Computed values

formula  symmetry  system  theory  remark  result
Li₄FeW₂SbO₁₂  No. 1  -  r²SCAN+U shifted to the HSE06 gap  -  zero-frequency electronic refractive index 2.20; electronic contribution to the dielectric constant 4.83; RI at 589 nm 2.29; long-wavelength birefringence 0.041; refractive-index anisotropy at 589 nm 0.051; Abbe number 17
La₃IrIn₃Si₂  No. 189  -  DFT (r2SCAN)  -  volume-normalised absorption cross-section of a small spherical particle in water over 400–700 nm 10 μm²/μm³; volume-normalised absorption cross-section of a small spherical particle in water over 700–1350 nm 3.1 μm²/μm³
C₆H₅FN₂  No. 2  at 6 GPa  r²SCAN+D3(BJ)  doubtful  harmonic mean of the directional hole effective masses 3.205 m₀
RhIrS₃  No. 148  temperature: 600, carriers: electrons, doping: 19  DFT (r2SCAN)  -  polar optical phonon scattering rate of electrons in the pure crystal at 600 K 12.7 per ps; electron DP constant 3.8 eV; electronic relative permittivity εel provided to AMSET 18.4